First-principles data

At the r2SCAN meta-GGA level, Ta$_{4}$C$_{2}$PS in P$\bar{6}$m2 shows a unit cell volume of 108.6 Å³ and a number of atoms in the cell of 8.
At the PET-OMat-S (machine-learned potential) level, scheelite-type CaMoO$_{4}$ shows a unit cell volume of 322.6 Å³ and a number of formula units Z of 4.
According to HSEsol, KAg$_{3}$Te$_{2}$ (potassium silver telluride) in P$\bar{3}$m1 has a unit cell volume of 203.1 Å³ and a number of atoms in the cell of 6.
At the r2SCAN meta-GGA level, CrRhAs$_{2}$ (chromium rhodium arsenide) in Pmc2$_{1}$ shows a unit cell volume of 125.3 Å³ and a number of atoms in the cell of 8.
At the r2SCAN+rVV10 level, ZrIr$_{3}$Si$_{2}$ (zirconium iridium silicide) in C2/m shows a unit cell volume (Z = 6) of 550.4 Å³ and a volume per atom of 15.29 Å³.
According to PET-OMat-S (machine-learned potential), MgCo$_{6}$Si$_{2}$Ge$_{4}$ in P$\bar{6}$m2 has a unit cell volume (Z = 1) of 166.0 Å³.
At the r2SCAN+rVV10 level, Fe2SeS in P4mm shows a unit cell volume of 78.60 Å³ and a number of formula units Z of 1.
At the PET-OMat-S (machine-learned potential) level, Ru$_{3}$Ni$_{2}$Al$_{5}$ intermetallic in P2/m shows a unit cell volume (Z = 1) of 129.9 Å³ and a volume per atom of 12.99 Å³.
According to HSE06 hybrid DFT, Mg$_{2}$Te$_{3}$O$_{8}$ in C2/c has a unit cell volume (52 atoms) of 767.0 Å³.
At the PET-OMat-S (machine-learned potential) level, ScGaN$_{2}$ (scandium gallium nitride) in Pmm2 shows a unit cell volume of 128.8 Å³, a number of formula units Z of 3 and a volume per atom of 10.74 Å³.
At the SevenNet-0 (machine-learned potential) level, ScAlN$_{2}$ (scandium aluminum nitride) in P3m1 shows a unit cell volume of 50.10 Å³ and a number of atoms in the cell of 4.
According to r2SCAN meta-GGA, Y$_{2}$MgRh$_{5}$Si$_{2}$ (yttrium magnesium rhodium silicide) in P4/mbm has a unit cell volume of 329.4 Å³ and a number of atoms in the cell of 20.
According to BEEF-vdW, PtSeTe in C2/m has a unit cell volume (12 atoms) of 304.9 Å³ and a volume per atom of 25.41 Å³.
At the PET-MAD-S 1.6 (machine-learned potential) level, CdZnO$_{2}$ (cadmium zinc oxide) in P3m1 shows a unit cell volume of 55.57 Å³ and a number of atoms in the cell of 4.
At the GGA-PBEsol level, Ba$_{2}$Zn$_{3}$HgAl$_{2}$Ge$_{2}$ in C2 shows a unit cell volume of 437.8 Å³ and a number of formula units Z of 2.
According to GGA-PBEsol, Mg2SiO4 in P-3m1 has a unit cell volume (14 atoms) of 146.7 Å³ and a volume per atom of 10.48 Å³.
At the r2SCAN meta-GGA level, CrN (chromium nitride) in Pm$\bar{3}$m shows a unit cell volume (Z = 3) of 55.98 Å³.
At the r2SCAN meta-GGA level, NiRu in P4/mmm shows a unit cell volume of 24.17 Å³ and a number of formula units Z of 1.
According to DFT-LDA, KAlTe$_{2}$ (potassium aluminum telluride) in I$\bar{4}$2d has a unit cell volume (16 atoms) of 530.3 Å³.
At the GFN1-xTB (tight binding) level, GaAlInP2As in Cm shows a unit cell volume (Z = 4) of 557.4 Å³.
According to r2SCAN meta-GGA, Hf$_{2}$NiBe$_{3}$ intermetallic in R$\bar{3}$m has a unit cell volume (hexagonal axes) of 230.0 Å³ and a number of formula units Z of 3.
According to MACE-MPA-0 (machine-learned potential), Ta$_{6}$AlGa intermetallic in Pm$\bar{3}$ has a unit cell volume of 136.2 Å³ and a number of formula units Z of 1.
At the PBEsol+U level, NiF3 in Pm-3m shows a unit cell volume (4 atoms) of 50.01 Å³.
At the PET-OMat-S (machine-learned potential) level, Fe$_{4}$Co$_{4}$SiGe$_{3}$ in Cc shows a unit cell volume of 559.9 Å³, a number of formula units Z of 4 and a volume per atom of 11.66 Å³.